First-principles data

Within r2SCAN, CuAl2Se4 in P-42m, #111 is found to have a CIELAB lightness L* of 40, a CIELAB a* of 3, a yellowness (b*) of -11 and a CIELAB chroma of 12.
CoTaTe2 in P3m1 (at 600 K) was studied in r2SCAN+rVV10, where its a-axis κ_ph within one 100 nm crystallite equals 6.5 W/m·K, its intragranular κ_lat along the b axis (grain size 100 nm) equals 6.5 W/m·K and its κ_L along c in a single 100 nm grain equals 0.52 W/m·K.
Electron carriers in Ba2CaS3 in P-3m1, #164 was studied in HSE06 + spin-orbit coupling, where its Seebeck coefficient α for a doping density of 1e+18/cm³ at 900 K equals -642 μV/K, its Seebeck coefficient α for a doping density of 1e+19/cm³ at 900 K equals -444 μV/K, its Seebeck coefficient α for a doping density of 1e+20/cm³ at 900 K equals -250 μV/K and its Seebeck coefficient α for a doping density of 1e+21/cm³ at 900 K equals -86 μV/K.
Within r2SCAN+rVV10, the CoAl (110)–scheelite-structured LiYF4 (112) interface (remark: this method failed a lab check: a work of adhesion's change between two substrates) is found to have a work of separation of 0.54 J m⁻², an adhesion work (no more than twice the surface energy of the metal) of 0.54 J m⁻² and a Young contact angle θ_Y of 143 °.
Na2MnS2 in Ibam was studied in r2SCAN+rVV10, where its largest local moment equals 3.94 Bohr magnetons, its μ_0M_s equals 0.00 T and its lowest energy among non-FM spin configurations, referenced to FM equals -296 meV per magnetic atom.
Within r2SCAN+rVV10, Sn2Te2Se in R-3m, #166 is found to have a zz component of the Sn electric-field-gradient tensor in its principal axis system of 0.50 ×10²¹ V/m², a η_Q(Sn) of 0.00, a zz component of the Se electric-field-gradient tensor in its principal axis system of -5.11 ×10²¹ V/m² and a η_Q(Se) of 0.00.
Within PET-OMat-S (machine-learned potential), TaRhNi in P63/mmc, #194 (remark: without LO-TO splitting) is found to have a highest Γ-point phonon frequency of 253 cm⁻¹.
Within HSE06, SrGe(BO3)2 in R-3 is found to have a theoretical direct gap E_g^dir of 6.87 eV, a theoretical density of 4.26 g/cm3 and an E_compound − E_competing phases of 26 meV per atom.
HfPtAg in I4mm was studied in PBEsol, where its theoretical E_gap equals 0.00 eV.
Within r2SCAN, TiNi2Si6 in P-3m1, #164 ((0001) plane strained biaxially by -2%) is found to have a mean atomic volume of 13.7 Å³ per atom.
Rb2CaCeS4 in P2/m, #10 was studied in r2SCAN+rVV10 shifted to the HSE06 gap, where its refractive index at 36° from [001] at a wavelength of 589 nm equals 2.16, its refractive index along the b axis at 589 nm equals 2.38 and its refractive index at 589 nm for light polarized at 19° to a equals 2.44.
RuIrPd2 in R3m, #160 was studied in r2SCAN, where its zz component of the Ru electric-field-gradient tensor in its principal axis system equals 2.01 ×10²¹ V/m², its η_Q(Ru) equals 0.00, its size of the Ru NMR quadrupolar coupling C_Q equals 22.3 MHz and its highest NQR transition frequency for Ru equals 6.70 MHz.
Within r2SCAN, YCoAl2 in Cmcm, #63 is found to have a λ at the reflectance dip of 530 nm and a minimum reflectance of the dip of 51 %.
Within r2SCAN, Ca2Pd12As7 in P-3, #147 is found to have an average net Bader charge per Ca atom of 1.44 e, an average net Bader charge per Pd atom of -0.16 e and an average net Bader charge per As atom of -0.14 e.
MgVO2 in Fd-3m was studied in r2SCAN+U, where its mean Bader basin volume V_Bader of Mg equals 4.4 Å³, its mean Bader basin volume V_Bader of V equals 9.5 Å³ and its mean Bader basin volume V_Bader of O equals 12.4 Å³.
Li2ZnSiS4 in Pmn21 was studied in r2SCAN, where its frequency of the lowest Γ-point optical mode (negative values denote imaginary frequencies) equals 76.17 cm⁻¹, its mean high-frequency relative permittivity equals 4.333 and its direction-averaged n(0) equals 2.082.
CuAgGa2S3Te in Cm, #8 was studied in rMS-RPBEl (remark: doubtful: it includes the strain energy of another functional's geometry), where its enthalpy of formation equals -0.34 eV atom⁻¹.
Within SOGGA11, AgNiI4 in C2, #5 is found to have a total magnetic moment per atom of 0.00 μB per atom.
A neutral vacancy on the N sublattice (VN) in zinc-blende gallium nitride (N-rich limit) was studied in r2SCAN, where its energy of formation equals 3.80 eV.
Bi6SiTe10 in R-3m, #166 was studied in r2SCAN+rVV10 (remark: has imaginary modes; without LO-TO splitting), where its highest Γ-point phonon frequency equals 220 cm⁻¹.
Ca4Au3Ga in Pmm2, #25 was studied in r2SCAN, where its stiffness coefficient c44 equals 24.0 GPa, its stiffness coefficient c55 equals 17.9 GPa and its stiffness coefficient c66 equals 30.3 GPa.
Within r2SCAN, IrN2 in P21/c (at 600 K) is found to have a κ_ph of 50 W/m·K, a lattice contribution to thermal conductivity in the isotopically pure limit of 51 W/m·K, a lattice thermal conductivity of a polycrystal with 100 nm grains of 24 W/m·K, a thermal diffusivity due to phonons of 13 mm²/s, a heat capacity at constant volume (C_v) of 3.88 MJ/(m³ K) and a mode-heat-capacity-weighted average anharmonic linewidth as a percentage of frequency of 0.69.
Within r2SCAN+rVV10, IrWTe4 in Cm is found to have a stiffness coefficient c11 of 37.1 GPa, a stiffness coefficient c12 of 17.2 GPa, a stiffness coefficient c13 of 16.0 GPa, a stiffness coefficient c22 of 111 GPa, a stiffness coefficient c23 of 39.9 GPa and a stiffness coefficient c33 of 126 GPa.
Within r2SCAN, against HSE06's band edges, Au on Zn's site in wurtzite ZnSe in P63mc is found to have an E_A − E_V of 0.96 eV and a depth of the defect's deepest level from the nearer band edge of 0.96 eV.
Within r2SCAN+U, Rb5UF9 in Cmc21 is found to have a total magnetic moment per atom of 0.13 μB per atom.
Within r2SCAN, Pb2CdNpO6 in P21/c, #14 is found to have an average electron effective mass of 9.40 m_0.
corundum-type Mg4Ta2O9 in P-3c1 was studied in r2SCAN, where its theoretical direct gap E_g^dir equals 4.85 eV and its theoretical E_g (with SOC) equals 4.79 eV.
RbFePaO5 in C2/c was studied in r2SCAN+U, where its occupation n_5f per Pa atom equals 1.5, its occupied Pa 5f band center relative to the valence band maximum equals -1.89 eV, its occupation n_2p per O atom equals 4.8 and its occupied O 2p band center relative to the valence band maximum equals -2.09 eV.
Within r2SCAN, Mn3P in Cmcm is found to have a bulk elastic modulus of 103 GPa.
K2RuF6 in P-3m1, #164 was studied in r2SCAN, where its DOS within ~0.2 eV of E_F equals 0.583 states/eV per atom, its spin polarisation near the Fermi level equals -100 % and its highest spin moment of any atom equals 1.570 Bohr magnetons.
Within r2SCAN, a neutral vacancy on the Sr sublattice (VSr) in SrAg4Sb2 in R-3m, #166 (Sr-rich limit) is found to have an unrelaxed formation energy E_f of 3.21 eV and a change in net magnetisation of 0.0 Bohr magnetons.
La4ZnTe3 in Pm-3m, #221 was studied in r2SCAN+rVV10, where its mean atomic volume equals 33.1 Å³ per atom.